DFT results

Calculations on Ta5Ga3 [I4/mcm] with r²SCAN yield a percent change of axes for 1 percent of volume (a) of 0.30 and a percent change of axes for 1 percent of volume (c) of 0.39. Calculations on YCd<sub>4</sub>O(BO<sub>3</sub>)<sub>3</sub> [Cm] with revPBE yield a computed least direct gap of 2.08 eV. Calculations on PbZrF6 [C2/m] with r²SCAN yield a shear modulus of 23 GPa and a Young's modulus of 58 GPa. With r²SCAN, we obtain for CaZn<sub>2</sub>Ga<sub>4</sub> [C2/m] a mean Bader charge (Ca) of 1.36 e, a mean Bader charge (Zn) of -0.08 e and a mean Bader charge (Ga) of -0.30 e.